Computed values

formula  space group  theory  remark  magnetic moment [μB/formula unit]
YbGdCu4  I-4m2  GGA-PBEsol  4f moments left out; another spin order may be lower  7.16
La3Si2  P4/mbm  r²SCAN  -  0.73
Zn<sub>2</sub>Ir<sub>5</sub>GeB<sub>2</sub>  P4/mbm  r²SCAN  -  0.00
Ca<sub>4</sub>P<sub>6</sub>N<sub>12</sub>Te  I-43m  GGA-PBEsol  -  0.00
FeMoO₄  P2/c, No. 13  r²SCAN+U  -  0.00
CrAl4  I4/m  r²SCAN  doubtful: it relaxed to a cell whose proportions differ from the given one's by over 8%; other calculations of this phase find no net moment  2.5
YI<sub>2</sub>  I4/mmm  r²SCAN  -  0.00
Ga<sub>2</sub>Au<sub>2</sub>Sb  I4/mmm  GGA-PBEsol  -  0.00
Ga<sub>3</sub>SiCN<sub>3</sub>  P3m1  r²SCAN  -  0.00
CuTiO2(SeO3)  P21/c  r²SCAN+rVV10  -  0.00
D022 Ni<sub>3</sub>V  -  r²SCAN+D3  -  0.00
SnSrS<sub>3</sub>  Pnma  HSE06+D3  -  0.00
TiO<sub>4</sub>Se  P2<sub>1</sub>/c  r²SCAN+rVV10  -  0.00
ZnCo<sub>4</sub>  I4/m  r²SCAN-L  -  6.40
B1 AlSb  -  r²SCAN+rVV10  -  0.00
TaFeBa<sub>2</sub>O<sub>6</sub>  P4/mmm  r²SCAN+U  -  0.00
perovskite OsNaO<sub>3</sub>  -  revPBE  in its own antiferromagnetic order  0.00
InTi<sub>2</sub>C MAX phase  -  r²SCAN  -  0.00
Fe<sub>2</sub>TbB<sub>2</sub>  I4/mmm  r²SCAN  4f moments left out; the magnetic order is undecided  2.9
Ag<sub>2</sub>Sb<sub>2</sub>MnTe<sub>6</sub>  C2/m  HSE  another spin order may be lower  4.27
VCuCs<sub>2</sub>Te<sub>4</sub>  Fddd  GGA-PBE  -  0.00
Ni<sub>16</sub>Fe<sub>7</sub>B<sub>6</sub>  I4/mmm  r²SCAN  -  25.87
Mg<sub>3</sub>BN<sub>3</sub>  R-3c  r²SCAN  -  0.00
Fe<sub>2</sub>O<sub>3</sub>H<sub>2</sub>Cl<sub>2</sub>  C2/m  r²SCAN+rVV10  -  0.00